[DFT-r2SCAN] Nb4InC3 (P63/mmc, no. 194): resistivity–mean free path product along the worst axis = 53.1 ×10⁻¹⁶ Ω m²
[DFT-r2SCAN] Cu6Au8Ga (R-3): resistivity–mean free path product along the worst axis = 14.5 ×10⁻¹⁶ Ω m²